Computed values

Within r²SCAN, tetragonal TiSr2GeN4 (P4mm) is found to have a unit cell volume (Z = 1) of 114.1 Å³. tetragonal Ti-Co-Zn compound Ti4CoZn3 (P4/mmm) was studied in GGA-PBEsol, where its unit cell volume equals 114.6 Å³ and its number of atoms in the cell equals 8. monoclinic PtSn2Se4S2 (C2/m) was studied in PET-OMat-S+D3(BJ) (machine-learned potential) (remark: doubtful: it relaxed to a cell whose proportions differ from the given one's by over 8%), where its unit cell volume equals 406.3 Å³ and its number of formula units Z equals 2. cubic calcium lead selenide (CaPb3Se4) (Pm-3m) was studied in r2SCAN+rVV10, where its unit cell volume (Z = 1) equals 226.2 Å³ and its volume per atom equals 28.27 Å³.